According to r²SCAN, tetragonal Ag5InMg4 (space group P4/mmm) has a r²SCAN ΔE_ads(H) of -0.009 eV, an adsorption energy of CO calculated with the r²SCAN functional of -0.39 eV and a r²SCAN adsorption energy difference ΔE_H − ΔE_CO of 0.38 eV. According to r²SCAN, the (010) surface of Ir3Zn (space group Imm2) has a r²SCAN ΔE_ads(H) of -0.755 eV.